Within r2SCAN with HSE06 band edges, Nd on Sn's site in Sn2O(SO4) in P-421c (site 8e at 0.01 0.16 0.13) (remark: 4f levels left out) is found to have a (+/0) CTL above the VBM of 3.16 eV and a (+/0) CTL below the CBM of 1.43 eV.

A barium self-interstitial in CaAl2Si2-type BaMg$_2$As$_2$ was studied in HSE06 (remark: further charges may be stable), where its (2+/+) CTL above the VBM equals 1.57 eV, its (2+/+) CTL below the CBM equals 0.10 eV, its (+/0) CTL above the VBM equals 1.64 eV and its (+/0) CTL below the CBM equals 0.03 eV.

Within HSE06, a tellurium–platinum defect pair (Te$_{Si}$–Pt$_{Si}$) in silicon (remark: at or just beyond a band edge in HSE06) is found to have a (0/−) CTL above the VBM of 1.17 eV and a (0/−) CTL below the CBM of -0.02 eV.

Interstitial Y in Y4Hf3O12 in P-1 was studied in r2SCAN with HSE06 band edges (remark: further charges may be stable), where its (3+/+) CTL above the VBM equals 4.65 eV and its (3+/+) CTL below the CBM equals 1.47 eV.